First-principles data

| crystal | symmetry | case | theory | remark | result |
|---|---|---|---|---|---|
| LiMgPdIn | F-43m | pair: In Mg | PET-MAD, in a cluster expansion on structures that the potential relaxed and DFT didn't | - | disordering temperature T_dis (MLIP-CE) 960 K; temperature of complete disorder from a cluster expansion fitted to a machine-learned potential 1070 K; anti-site defect concentration at T = 1000 K (MLIP-trained CE) 42.4 %; E_ord (MLIP-CE) 32 meV/atom |
| L12 TaIr3 | - | - | PET-MAD, in a cluster expansion on structures that the potential relaxed and DFT didn't | or higher | disordering temperature T_dis (MLIP-CE) 4000 K; temperature of complete disorder from a cluster expansion fitted to a machine-learned potential 4000 K |